Computed values

SrPt3Si (space group #99) / DFT-PBEsol / shear modulus 62 GPa / Young's modulus 163 GPa
Hf3MnAl3Si2 (space group #189) / DFT (r2SCAN) / shear modulus 91.2 GPa / Young's modulus 224 GPa / Poisson ratio 0.23 / density 8.27 g/cm³ / hydrostatic bulk modulus 136 GPa / universal anisotropy index 0.30
Sr2IrCuAl4 (space group #38) / DFT (r2SCAN) / shear modulus 39.7 GPa / Young's modulus 97.2 GPa / Poisson ratio 0.23 / density 5.13 g/cm³ / hydrostatic bulk modulus 56.9 GPa / universal anisotropy index 0.66
scheelite-type UGeO4 / r2SCAN+U / shear modulus 73.0 GPa / Young's modulus 194 GPa / Poisson ratio 0.33 / density 8.47 g/cm³ / hydrostatic bulk modulus 187 GPa / universal anisotropy index 0.33
NaTiSe2 (space group #166) / DFT (r2SCAN) / shear modulus 34 GPa / Young's modulus 83 GPa
Sc2ZnGe2 (space group #127) / DFT (r2SCAN) / shear modulus 60 GPa / Young's modulus 150 GPa
Pb5Al3F19 (space group I4cm) / DFT (r2SCAN) / shear modulus 22.5 GPa / Young's modulus 57.4 GPa / Poisson ratio 0.27 / density 6.62 g/cm³ / hydrostatic bulk modulus 39.9 GPa / universal anisotropy index 0.82
Ti2Ir3In2 (space group R-3m) / DFT (r2SCAN) / shear modulus 71.5 GPa / Young's modulus 188 GPa / Poisson ratio 0.32 / density 12.4 g/cm³ / hydrostatic bulk modulus 172 GPa / universal anisotropy index 0.10